According to DFT (r2SCAN), Zr₄BiSb (I4mm, No. 107) has an interband ε2 (0.5 eV) of 43, an interband ε2 (0.75 eV) of 36, an interband ε2 (1 eV) of 31, an interband ε2 (1.25 eV) of 26, an interband ε2 (1.5 eV) of 27 and an interband ε2 (2 eV) of 15.
At the r2SCAN+rVV10 level, C49-structured TiSi₂(010) covered by In(101) shows a work of separation of 1.54 J/m², a work of adhesion (at most twice the metal's surface energy) of 1.03 J/m², a contact angle of 0 degrees and a spacing of 2.07 Å.
According to r2SCAN+U, TiTaO₄ (Cmm2, No. 35) has an electron density of states mass of 3.8 m_e, an effective density of conduction states at 300 K of 1.8e+20 per cm³, a distance to the next conduction band of its spin of 0.01 eV, a hole mass of 26 m_e, a hole density of states mass of 13 m_e and an effective density of valence states at 300 K of 1.1e+21 per cm³.
At the hybrid DFT (HSE06) level, TiCo₂Pt (P4/mmm, No. 123) ((001) plane strained biaxially by -2.25%) (remark: doubtful) shows a computed band gap of 0.00 eV.